## Cu1.875Au0.125O in Pn-3m, random alloy
r2SCAN results
mean Cu–O NN distance: 1.84 Å
mean Au–O NN distance: 2.05 Å

## HgTe0.371S0.629 in F-43m, random alloy
r²SCAN+rVV10 results
mean Hg–Te NN distance: 2.80 Å
mean Hg–S NN distance: 2.57 Å

## CaCuRhSi2 in I4/mmm, random alloy
r2SCAN results
mean Cu–Si NN distance: 2.39 Å
mean Rh–Si NN distance: 2.38 Å